formula & space group & theory & remark & result \\
\hline
rock-salt LaN & - & DFT-PBE & - & unit cell volume (Z = 4) 149.3 Å³ \\
Pd$_7$Rh & Fm-3m, no. 225 & DFT-r2SCAN & - & unit cell volume 476.5 Å³; number of formula units Z 4 \\
Hf3In2 & R-3m & PET-OMat-S (machine-learned potential) & - & unit cell volume (hexagonal axes, Z = 3) 330.4 Å³ \\
Al$_4$Ag$_5$ & P-1, no. 2 & SevenNet-0 (machine-learned potential) & - & unit cell volume 153.0 Å³; number of formula units Z 1; volume per atom 17.00 Å³ \\
Pa$_2$I$_8$Cl & C2/m, no. 12 & r²SCAN+rVV10 & - & unit cell volume 1089 Å³; number of formula units Z 2 \\
ZrSiN$_2$O & Cc, no. 9 & SevenNet-l3i5 (machine-learned potential) & - & unit cell volume 315.0 Å³; number of formula units Z 4 \\
MgKSbBr$_4$Cl$_2$ & C2, no. 5 & ωB97X & - & unit cell volume (18 atoms) 589.4 Å³; volume per atom 32.74 Å³ \\
Ga$_3$Cu$_2$Sc$_2$ & Cmcm, no. 63 & DFT-r2SCAN & - & unit cell volume 466.2 Å³; number of atoms in the cell 28; volume per atom 16.65 Å³ \\
GaN & - & PW91 & - & unit cell volume 46.90 Å³; number of formula units Z 2 \\
Fe & Fm-3m, no. 225 & DFT (LDA) & doubtful & unit cell volume 38.50 Å³; number of atoms in the cell 4 \\
MoMnH & P3m1, no. 156 & DFT-PBEsol & - & unit cell volume 27.79 Å³; number of formula units Z 1 \\
AlInPAs & R3m, no. 160 & PET-OMat-S (machine-learned potential) & - & unit cell volume (hexagonal axes) 298.9 Å³; number of formula units Z 3 \\